First-principles data

KBaVO4 [Pnma] was studied in r2SCAN meta-GGA, where its calculated VBM–CBM gap equals 4.41 eV. Within HSE06 with spin-orbit coupling, NaPbTe [P-3m1] is found to have a calculated VBM–CBM gap of 0.53 eV. Within DFT (PBEsol), Ta2Mo [P-3m1] is found to have a calculated VBM–CBM gap of 0.00 eV. CsK2ScCl6 [R3] was studied in HSE06 hybrid DFT, where its calculated VBM–CBM gap equals 5.84 eV. Within rVV10, C6H18Cr2N12 [R-3] (uniaxially strained by -1.6% along [1-100]) is found to have a calculated VBM–CBM gap of 1.90 eV. Within HSE06 hybrid DFT, ScAlN2 [P4/mmm] (+1.2% isotropic strain within the (001) plane) is found to have a calculated VBM–CBM gap of 1.86 eV. Within HSE06 hybrid DFT, Be2HgZnTe4 [Pmm2] is found to have a calculated VBM–CBM gap of 1.69 eV. Sc4CoRu2Sn [R-3m] was studied in r2SCAN meta-GGA, where its calculated VBM–CBM gap equals 0.00 eV.